CuAu-I ordered InGaAs2, point defect O_As, in the growth that favours it most by r²SCAN+rVV10 with HSE06 band edges -> ΔEf(q = +1) with the Fermi energy at the VBM 1.64 eV, ΔEf(q = 0) with the Fermi energy at the VBM 2.25 eV, ΔEf(q = -1) with the Fermi energy at the VBM 2.65 eV
cubic Na6PbBr8 (Fm-3m, #225) by HSE06 -> calculated electronic band gap 4.53 eV
trigonal Tm2O2(CN2) (P-3m1, #164) by r2SCAN -> maximum polar LO phonon wavenumber 2240 cm^-1
AgAlP2S6 (C2), at 300 K by r²SCAN+rVV10 -> median phonon MFP for thermal transport 15 nm, κ-weighted median phonon speed 2.5 km s⁻¹, median relaxation time τ of the heat carriers 5.2 ps